[DFT (r2SCAN)] orthorhombic HfCoB4 (Cmmm): Fermi-level density of states g(EF) in the presence of SOC = 0.33 per eV per atom, atomisation energy per atom including spin-orbit effects = 6.51 eV/atom
[DFT (r2SCAN)] orthorhombic Au2PdGa (Fmmm): Fermi-level density of states g(EF) in the presence of SOC = 0.33 per eV per atom
[DFT (r2SCAN)] monoclinic Hf5VN6 (C2/m): Fermi-level density of states g(EF) in the presence of SOC = 0.34 per eV per atom, atomisation energy per atom including spin-orbit effects = 7.07 eV/atom
[DFT (r2SCAN)] monoclinic Zr2GaSn (P21/m): Fermi-level density of states g(EF) in the presence of SOC = 0.42 per eV per atom
[DFT (r2SCAN)] tetragonal BaIr2In2 (I4/mmm): Fermi-level density of states g(EF) in the presence of SOC = 0.47 per eV per atom
[DFT (r2SCAN)] tetragonal Mg4Ga2Bi (I-4m2): Fermi-level density of states g(EF) in the presence of SOC = 0.23 per eV per atom
[DFT (r2SCAN)] orthorhombic Zr3RhPt2In2Al (Amm2): Fermi-level density of states g(EF) in the presence of SOC = 0.35 per eV per atom
[DFT (r2SCAN)] tetragonal Nb2CuSn (P4/mmm): Fermi-level density of states g(EF) in the presence of SOC = 0.42 per eV per atom
[DFT (r2SCAN)] cubic WMnFe4 (F-43m): Fermi-level density of states g(EF) in the presence of SOC = 0.61 per eV per atom, atomisation energy per atom including spin-orbit effects = 4.79 eV/atom
[r²SCAN+rVV10] Na3PtSb2 (Immm): Fermi-level density of states g(EF) in the presence of SOC = 0.27 per eV per atom
[DFT (r2SCAN)] orthorhombic Lu3Ir (Pnma): Fermi-level density of states g(EF) in the presence of SOC = 0.60 per eV per atom, atomisation energy per atom including spin-orbit effects = 5.40 eV/atom
[r²SCAN+rVV10] hexagonal KAuTe (P63/mmc): Fermi-level density of states g(EF) in the presence of SOC = 0.019 per eV per atom